formula	space group	method	result
C22H28F2O9	C2	r²SCAN+rVV10	hole mass (at 5° from c) 4.1 m_e; hole mass (at 5° from the normal to the bc plane) 16 m_e; hole mass (along b) 20 m_e
Rb2TiSe3	P-1	r²SCAN+rVV10	hole mass (at 15° from [11−1]) 1.8 m_e; hole mass (at 11° from [111]) 6.2 m_e; hole mass (at 17° from [1−10]) 10 m_e
orthorhombic Ba5Mn5O14	Ama2	r²SCAN+U	hole mass (along c) 3.5 m_e; hole mass (along a) 18 m_e; hole mass (along b) 29 m_e
monoclinic Cs2ReClF6	C2/m	DFT (r2SCAN)	hole mass (at 10° from c) 18 m_e; hole mass (along b) 35 m_e
orthorhombic Sr2ZnRhO5	Cmc21	DFT (r2SCAN)	hole mass (along a) 1.8 m_e; hole mass (along b) 3.9 m_e; hole mass (along c) 7.2 m_e
triclinic Ba3Nb2O2(PO4)4	P-1	DFT (r2SCAN)	hole mass (at 41° from the normal to the ab plane) 2.8 m_e; hole mass (at 41° from a) 3.0 m_e; hole mass (at 20° from b) 14 m_e
monoclinic K2NpI4Cl2	C2/m	r²SCAN+rVV10	hole mass (along b) 1.7 m_e; hole mass (at 9° from the normal to the ab plane) 1.7 m_e; hole mass (at 9° from a) 18 m_e
NaMn(AsO4)(CO3)	P21	r²SCAN+U	hole mass (at 24° from the normal to the bc plane) 7.9 m_e; hole mass (at 5° from [101]) 16 m_e; hole mass (along b) 36 m_e
monoclinic SrCuCoF6	C2	r²SCAN+U	hole mass (along [10−1]) 17 m_e
orthorhombic LiBa3Ru2O9	Cmcm	DFT (r2SCAN)	hole mass (along c) 3.3 m_e; hole mass (along a) 3.7 m_e; hole mass (along b) 20 m_e
triclinic C15H13BrO4	P-1	r²SCAN+rVV10	hole mass (at 13° from [10−1]) 9.3 m_e; hole mass (at 11° from b) 28 m_e; hole mass (at 25° from the normal to the bc plane) 36 m_e
monoclinic CaEuAl3O7	P21	DFT (r2SCAN)	hole mass (normal to the bc plane) 5.4 m_e; hole mass (along b) 15 m_e
monoclinic Rb2TlErF6	P21/c	DFT (r2SCAN)	hole mass (along b) 1.7 m_e; hole mass (at 4° from a) 1.8 m_e; hole mass (at 4° from the normal to the ab plane) 2.0 m_e
monoclinic Ni2Si(P2O7)2	C2/c	r²SCAN+U	hole mass (along b) 4.2 m_e; hole mass (along a) 10 m_e
tetragonal CrGeVO6	P42nm	r²SCAN+U	hole mass (in the ab plane) 3.8 m_e; hole mass (along c) 14 m_e
orthorhombic MnFeF4	Pnc2	r²SCAN+U	hole mass (along a) 13 m_e; hole mass (along b) 35 m_e
monoclinic NiFeCrO4	P21	r²SCAN+U	hole mass (at 2° from c) 2.9 m_e; hole mass (along b) 9.2 m_e; hole mass (at 2° from the normal to the bc plane) 23 m_e
NaMnP2O7	P21	r²SCAN+U	hole mass (at 21° from [101]) 2.4 m_e; hole mass (along b) 2.7 m_e; hole mass (at 4° from [10−1]) 25 m_e
orthorhombic RuAsP	Pmn21	DFT (r2SCAN)	hole mass (along c) 0.34 m_e; hole mass (along a) 0.36 m_e; hole mass (along b) 0.44 m_e
orthorhombic GdBiCr2O8	Imm2	r²SCAN+U	hole mass (along a) 3.0 m_e; hole mass (along b) 3.3 m_e; hole mass (along c) 4.5 m_e
K4AsH	C2/c	r²SCAN+rVV10	hole mass (along b) 2.0 m_e; hole mass (at 6° from the normal to the ab plane) 4.4 m_e; hole mass (at 6° from a) 8.4 m_e
CuAl2Cr3S8	R3m	DFT (r2SCAN)	hole mass (in the ab plane) 1.6 m_e; hole mass (along c) 2.9 m_e
rhombohedral HgGeBr2	R3m	r²SCAN+rVV10	hole mass (in the ab plane) 0.68 m_e; hole mass (along c) 1.2 m_e
monoclinic Ba2LaNpO6	P21/c	DFT (r2SCAN)	hole mass (at 19° from the normal to the bc plane) 9.3 m_e; hole mass (along b) 10 m_e
monoclinic TlPbPO4	P21/m	r²SCAN+rVV10	hole mass (at 12° from c) 1.5 m_e; hole mass (along b) 1.6 m_e; hole mass (at 12° from the normal to the bc plane) 2.7 m_e
orthorhombic AgScHfS4	Imma	DFT (r2SCAN)	hole mass (along a) 0.33 m_e; hole mass (along c) 0.70 m_e; hole mass (along b) 1.8 m_e
orthorhombic zirconyl fluoride	Pnna	DFT (r2SCAN)	hole mass (along b) 0.81 m_e
monoclinic K3ScSb2S6	C2/m	r²SCAN+rVV10	hole mass (along b) 0.49 m_e; hole mass (along a) 0.53 m_e
NaBaGaS3	Pnma	DFT (r2SCAN)	hole mass (along c) 0.30 m_e; hole mass (along b) 3.4 m_e
orthorhombic C10H10AgClN4O4S	P21212	r²SCAN+rVV10	hole mass (along b) 8.3 m_e; hole mass (along a) 12 m_e; hole mass (along c) 34 m_e
CaMg14CrO16	Pmmm	r²SCAN+U	hole mass (along a) 2.1 m_e; hole mass (along c) 50 m_e
rhombohedral Ni2Fe3V(PO4)6	R3	r²SCAN+U	hole mass (in the ab plane) 2.2 m_e